First-principles data

| crystal | space group | functional | remark | net magnetization [μB/atom] |
|---|---|---|---|---|
| Sc$_2$Mg$_3$Co$_3$ | R$\bar{3}$m | r2SCAN | the magnetic order is undecided | 0.47 |
| MgMnPt$_2$ | Pmmm | PBEsol+SOC | - | 0.00 |
| MgZr3Cu4 | I4/mmm | r2SCAN | - | 0.20 |
| CaNi$_2$F$_6$ | C2/m | r2SCAN | - | 0.44 |
| Lu$_2$TiNbO$_7$ | Cm | HSEsol | - | 0.09 |
| Ti2NbSn | P42/mmc | r2SCAN | - | 0.44 |
| Ra2MnTaO6 | I4/mmm | r2SCAN+U | - | 0.00 |
| La$_2$Co$_{15}$Al$_2$ | R$\bar{3}$m | r2SCAN | - | 1.22 |